First-principles data

r2SCAN+D3(BJ) predicts that Al3P2As in Imm2, no. 44 has a volume of the unit cell of 252.9 Å³, a number of atoms in the cell of 12 and a volume per atom of 21.07 Å³.
r2SCAN+rVV10 predicts that MgBeS2 in P3m1, no. 156 has a unit cell volume (4 atoms) of 66.72 Å³.
GFN1-xTB (tight binding) predicts that SnGe in P63mc, no. 186 has a unit cell volume of 113.2 Å³ and a number of formula units Z of 2.
PBEsol predicts that zinc-blende CdO has a volume of the unit cell (Z = 4) of 128.6 Å³ and a volume per atom of 16.08 Å³.
LDA predicts that Rb8GaNbO8 in C2/m, no. 12 has a cell volume (Z = 2) of 718.8 Å³.
MS0 predicts that Ir5Zn3 in Cmmm has a cell volume (Z = 2) of 218.6 Å³.
LDA gives B2 CoFe a unit cell volume of 21.24 Å³ and a number of atoms in the cell of 2.
WC predicts that SrZn2Al2 in P4/mmm, no. 123 has a cell volume of 100.1 Å³ and a number of formula units Z of 1.